Computed values

r2SCAN+rVV10 with HSE06 band edges gives R-3c LaAlO3(0001) on P63/mmc MoS2(0001) a valence band offset (LaAlO<sub>3</sub> relative to MoS<sub>2</sub>) of -1.59 eV and a conduction band offset (LaAlO<sub>3</sub> relative to MoS<sub>2</sub>) of 2.21 eV.
r2SCAN+rVV10 with HSE06 band edges gives F-43m InAs(110) on F-43m AlSb(110) a valence band offset (InAs relative to AlSb) of -0.16 eV and a conduction band offset (InAs relative to AlSb) of -1.42 eV. In experiments on the interface of AlSb with InAs, the conduction band offset is 1.35 eV (in size). In experiments on the interface of InAs with AlSb, the valence band offset is 0.11 eV (AlSb's edge is the higher, 300 K).
r2SCAN+rVV10 with HSE06 band edges predicts that Fddd SrN6(113) on F-43m GaSb(110) has a valence band offset (SrN<sub>6</sub> relative to GaSb) of -2.66 eV and a conduction band offset (SrN<sub>6</sub> relative to GaSb) of 1.64 eV.
r2SCAN+rVV10 with HSE06 band edges predicts that the monoclinic Nb<sub>2</sub>O<sub>5</sub>(100)/rhombohedral CaPdF<sub>6</sub>(01-12) heterointerface has a valence band offset (Nb<sub>2</sub>O<sub>5</sub> relative to CaPdF<sub>6</sub>) of 1.63 eV and a conduction band offset (Nb<sub>2</sub>O<sub>5</sub> relative to CaPdF<sub>6</sub>) of 1.30 eV.
r2SCAN+rVV10 with HSE06 band edges gives the hexagonal MnTe(11-20)/cubic BP(110) heterointerface a valence band offset (MnTe relative to BP) of 0.303 eV and a conduction band offset (MnTe relative to BP) of -0.583 eV.
r2SCAN+rVV10 with HSE06 band edges gives P4/nmm Ba2OTe(001) on P4/nmm CaHBr(001) a valence band offset (Ba<sub>2</sub>OTe relative to CaHBr) of 3.03 eV and a conduction band offset (Ba<sub>2</sub>OTe relative to CaHBr) of 0.289 eV.
r2SCAN+rVV10 with HSE06 band edges predicts that Cmc21 Bi2SiO5(110) on Cmc21 ZrGeTe4(010) has a valence band offset (Bi<sub>2</sub>SiO<sub>5</sub> relative to ZrGeTe<sub>4</sub>) of -1.67 eV and a conduction band offset (Bi<sub>2</sub>SiO<sub>5</sub> relative to ZrGeTe<sub>4</sub>) of 1.43 eV.
r2SCAN+rVV10 with HSE06 band edges gives the tetragonal ZnSnAs<sub>2</sub>(110)/cubic CdSe(110) heterointerface (remark: not checked against measurements) a valence band offset (ZnSnAs<sub>2</sub> relative to CdSe) of 0.86 eV and a conduction band offset (ZnSnAs<sub>2</sub> relative to CdSe) of 0.11 eV.